Computed values

PET-OMAD-S (machine-learned potential) gives ordered SrS0.5Se0.5 in #166 an entropy S at T = 298.15 K of 75.50 J/(mol K).